Crystal & Space group & System & Method & Remark & Result \\
\hline
P4ON6 & Pnnm & N on O's site, in equilibrium with the phases into which the crystal would decompose & r2SCAN with HSE06 band edges & - & formation energy (charge 0, Fermi level at VBM) 1.88 eV; formation energy (charge -1, Fermi level at VBM) 3.42 eV \\
B1 lead monoselenide & - & As dopant on a Se site (As$_\text{Se}$), in the growth that favours it most & r2SCAN+rVV10 with HSE06 band edges & - & formation energy (charge 0, Fermi level at VBM) 0.53 eV; formation energy (charge -1, Fermi level at VBM) 0.53 eV \\
wurtzite-derived Mg$_{2}$SbN$_{3}$ & - & Sb-on-N antisite defect (Sb$_\text{N}$), site 8b at 0.16 0.17 0.39, in equilibrium with the phases into which the crystal would decompose & r2SCAN with HSE06 band edges & further charges may be stable & formation energy (charge +3, Fermi level at VBM) 0.86 eV; formation energy (charge +2, Fermi level at VBM) 1.66 eV; formation energy (charge +1, Fermi level at VBM) 2.89 eV; formation energy (charge 0, Fermi level at VBM) 4.46 eV; formation energy (charge -1, Fermi level at VBM) 7.85 eV; formation energy (charge -2, Fermi level at VBM) 10.56 eV \\
Ag$_{2}$SnGeS$_{4}$ & Pmn2$_{1}$ & missing Ge atom (V$_\text{Ge}$), in the growth that favours it most & r2SCAN with HSE06 band edges & - & formation energy (charge +2, Fermi level at VBM) 1.58 eV; formation energy (charge +1, Fermi level at VBM) 2.14 eV; formation energy (charge 0, Fermi level at VBM) 2.71 eV; formation energy (charge -1, Fermi level at VBM) 3.76 eV; formation energy (charge -2, Fermi level at VBM) 4.34 eV; formation energy (charge -3, Fermi level at VBM) 6.11 eV \\
Sr2ScSbO6 & P21/c & Sr on Sc's site, in the growth that favours it most & r2SCAN with HSE06 band edges & further charges may be stable & formation energy (charge +1, Fermi level at VBM) 2.67 eV; formation energy (charge 0, Fermi level at VBM) 2.29 eV; formation energy (charge -1, Fermi level at VBM) 3.52 eV \\
cerussite (lead(II) carbonate) & - & H interstitial defect (H$_\text{i}$), in the growth that favours it most & r2SCAN with HSE06 band edges & - & formation energy (charge +1, Fermi level at VBM) -1.37 eV; formation energy (charge -1, Fermi level at VBM) 4.59 eV \\
hafnium oxysulfide & P2$_{1}$3 & interstitial S (S$_\text{i}$), in the growth that favours it most & r2SCAN with HSE06 band edges & - & formation energy (charge +2, Fermi level at VBM) 2.37 eV; formation energy (charge +1, Fermi level at VBM) 3.16 eV; formation energy (charge 0, Fermi level at VBM) 3.73 eV; formation energy (charge -1, Fermi level at VBM) 7.57 eV; formation energy (charge -2, Fermi level at VBM) 9.81 eV \\
magnesium tin nitride & I-42d & C dopant on a N site (C$_\text{N}$), in equilibrium with the phases into which the crystal would decompose & r2SCAN with HSE06 band edges & - & formation energy (charge +1, Fermi level at VBM) 3.73 eV; formation energy (charge 0, Fermi level at VBM) 4.33 eV; formation energy (charge -1, Fermi level at VBM) 6.11 eV \\
4H-SnS2 & P63mc & N on S's site, site 2b at 1/3 2/3 0.38, in the growth that favours it most & r2SCAN+rVV10 with HSE06 band edges & - & formation energy (charge +1, Fermi level at VBM) 2.23 eV; formation energy (charge 0, Fermi level at VBM) 3.20 eV; formation energy (charge -1, Fermi level at VBM) 4.57 eV \\
Y$_{3}$CuGeS$_{7}$ & P6$_{3}$ & missing Y atom (V$_\text{Y}$), in the growth that favours it most & r2SCAN with HSE06 band edges & - & formation energy (charge +3, Fermi level at VBM) 1.89 eV; formation energy (charge +1, Fermi level at VBM) 2.06 eV; formation energy (charge -2, Fermi level at VBM) 3.96 eV; formation energy (charge -3, Fermi level at VBM) 5.31 eV \\
SrO$_{3}$ & Aea2 & missing O atom (V$_\text{O}$), site 4a at 0 0 0.47, in equilibrium with the phases into which the crystal would decompose & r2SCAN with HSE06 band edges & further charges may be stable; From another starting structure this defect rearranged the whole cell, so a lower form exists, its energies are upper limits, and its levels may be wrong & formation energy (charge 0, Fermi level at VBM) 0.33 eV \\
magnesium carbodiimide & R-3m & Al dopant on a Mg site (Al$_\text{Mg}$), in the growth that favours it most & r2SCAN with HSE06 band edges & - & formation energy (charge +1, Fermi level at VBM) -0.37 eV; formation energy (charge 0, Fermi level at VBM) 3.09 eV; formation energy (charge -1, Fermi level at VBM) 6.92 eV; formation energy (charge -2, Fermi level at VBM) 11.70 eV; formation energy (charge -3, Fermi level at VBM) 16.86 eV \\